Simulation summary

At the r2SCAN + SOC level, lapieite (CuNiSbS$_3$) (remark: The undoped crystal's own electrons and holes change the coefficient by 10 μV/K or more up to 10¹⁹ per cm³ at 600 K and up to 10²⁰ at 900 K, and the second set's often at heavier doping and lower temperature too. Those values hang on the gap, and on giving electrons and holes the same relaxation time. r2SCAN usually makes a gap too narrow) shows an undoped thermopower at 300 K with ∇T along a of 148 μV/K, an undoped thermopower at 600 K with ∇T along a of 134 μV/K, an undoped thermopower at 900 K with ∇T along a of 115 μV/K, a b-axis Seebeck coefficient α$_b$ (undoped, T = 300 K) of -273 μV/K, a b-axis Seebeck coefficient α$_b$ (undoped, T = 600 K) of 42 μV/K and a b-axis Seebeck coefficient α$_b$ (undoped, T = 900 K) of 73 μV/K.

According to r2SCAN, triclinic Cu$_3$O$_3$F (P-1, #2) has a mean-field ordering temperature of 159 K and a Curie–Weiss temperature of -133 K.

According to HSEsol, α-cadmium diphosphide has a magnetic moment of 0.00 μB per atom.

According to PBEsol, a substitutional selenium impurity at the bromine site (Se$_\text{Br}$) (site 1 of 2) in monoclinic Li$_2$BrI (Cm, #8) (1/12 substitution) has an energy of substitution of 2.89 eV.

At the r2SCAN+U level, triclinic FeNbF$_6$ (P-1, #2) shows an iron phonon band centre of 211 cm⁻¹, a niobium phonon band centre of 250 cm⁻¹ and a fluorine phonon band centre of 272 cm⁻¹.

At the r2SCAN+rVV10 level, Sr2RhBiN (P4/mmm) shows an average Sr Bader charge of 1.39 e, an average Rh Bader charge of -0.16 e, an average Bi Bader charge of -1.33 e and an average N Bader charge of -1.29 e.

At the MACE-MPA-0 (machine-learned potential) level, rhombohedral Pd$_3$Si$_2$ (R-3m, #166) (under biaxial strain of -1.2% in the (0001) plane) shows a softest optical mode frequency at q = 0 (negative if unstable) of 59.68 cm⁻¹.

At the LDA level, orthorhombic RuIr$_3$ (Cmmm, #65) (remark: doubtful: it includes the strain energy of another functional's geometry) shows an E$_f$ of -0.01 eV per atom.